Q: What does r2SCAN+U+rVV10 give for Cl2 H2 Mn1 [C2/m]?
A: The electron band mass is 1.80 m₀.

Task: estimate the DFT (r2SCAN) result for rhombohedral BaTiO3 [R3m].
Answer: electron band mass 1.70 m₀
Measurements on BaTiO3 (P4mm) find an electron mass of 6.5 m_e (n-type).